| compound | method | cell volume (56 atoms) [Å³] |
|---|---|---|
| alpha-P4S3 | r2SCAN meta-GGA | 1514 |